First-principles data

When Ti2VB4C (R-3m) is calculated with r²SCAN, the net spin moment is 0.00 μB per atom.
When RbPuO3Cl (P21/m) is calculated with r2SCAN+U, the formation enthalpy is -2.48 eV per atom.
We ran HSE06 on SrC2O2N2 (R3c) and found that its calculated bandgap energy is 5.38 eV.
When KCd2AlF8 (P2/m) is calculated with r2SCAN + spin-orbit coupling, the spin splitting ΔEVB is 0.00 meV, the valence-band spin-splitting strength αv is 0.00 eV Å, the spin-splitting energy ΔE (CB) is 0.00 meV and the coefficient α of the linear-in-k spin splitting in the conduction band is 0.00 eV Å.
We ran r2SCAN+rVV10 on Rb2TeSe4 (C2/m) and found that its rubidium electric field gradient (Vzz) is -2.42 ×10²¹ V/m², its EFG asymmetry (Rb) is 0.47, its absolute value of eQV_zz/h at the rubidium nucleus is 7.81 MHz, its highest zero-field quadrupole resonance frequency of the Rb nuclei is 4.04 MHz, its tellurium electric field gradient (Vzz) is -104 ×10²¹ V/m² and its EFG asymmetry (Te) is 0.05.
We ran r2SCAN+U and HSE06 on cubic Mn3B7O13I boracite and found that its static dielectric constant κ is 11.8.
When SnP2O7 (P21/c) is calculated with r²SCAN, the single-crystal elastic constant C46 is -10.8 GPa.
We ran LDA on ZrMo2Se4Te2 (Cm) (remark: doubtful: it includes the strain energy of another functional's geometry) and found that its formation enthalpy is -0.67 eV per atom.